Simulation summary

| Formula | Space group | Functional | Remark | Result |
|---|---|---|---|---|
| LaPd2GaSi | P4/nmm, tetragonal | r2SCAN meta-GGA | - | energy above hull 0.0 meV/atom; cohesive energy 4.85 eV/atom; states at Fermi level 0.66 per eV per atom; unenhanced Sommerfeld coefficient 7.75 mJ/(mol K²); density 7.89 g/cm³ |
| YbPuGe2O7 | C2 | r2SCAN+U | - | energy above hull 32 meV/atom; states at Fermi level 0.71 per eV per atom; unenhanced Sommerfeld coefficient 18.4 mJ/(mol K²); density 7.10 g/cm³; states at Fermi level with spin-orbit coupling 0.72 per eV per atom |
| Sc2HfRh4Zn | R-3m | r2SCAN meta-GGA | - | energy above hull 21 meV/atom; cohesive energy 5.67 eV/atom; states at Fermi level 0.23 per eV per atom; unenhanced Sommerfeld coefficient 4.32 mJ/(mol K²); density 9.78 g/cm³; formation energy with spin-orbit coupling -0.966 eV/atom |
| C4H10Hg2O6P2 | P2_1/c, monoclinic | r2SCAN+rVV10 | - | isochoric heat capacity (50 K) 77 J/(mol K); isochoric heat capacity (100 K) 137 J/(mol K); isochoric heat capacity (200 K) 209 J/(mol K); isochoric heat capacity (298 K) 269 J/(mol K); isochoric heat capacity (600 K) 401 J/(mol K); isochoric heat capacity (1000 K) 485 J/(mol K) |
| Pt2InSi2 | C2/m, monoclinic | r2SCAN meta-GGA | - | energy above hull 73 meV/atom; cohesive energy 5.14 eV/atom; states at Fermi level 0.23 per eV per atom; unenhanced Sommerfeld coefficient 2.65 mJ/(mol K²); density 10.87 g/cm³; formation energy with spin-orbit coupling -0.502 eV/atom |
| WMo3Te2Se4S2 | P3m1 | r2SCAN+rVV10 | - | energy above hull 79 meV/atom; cohesive energy 4.63 eV/atom; states at Fermi level 0.06 per eV per atom; unenhanced Sommerfeld coefficient 1.8 mJ/(mol K²); density 7.26 g/cm³; formation energy with spin-orbit coupling -0.595 eV/atom |
| amorphous Al0.82Si0.12Hf0.06OxNy (N/(N+O) = 0.5) | - | r2SCAN+rVV10 | a learned potential made the glass | vibrational entropy at 300 K 1.53 k_B per atom; zero-point energy 93.4 meV/atom |
| VSbO4 | I41md | r2SCAN meta-GGA | - | vibrational entropy (50 K) 3.0 J/(mol K); vibrational entropy (100 K) 15.6 J/(mol K); vibrational entropy (200 K) 54.6 J/(mol K); vibrational entropy (298 K) 92.4 J/(mol K); vibrational entropy (600 K) 180.0 J/(mol K); vibrational entropy (1000 K) 252.0 J/(mol K) |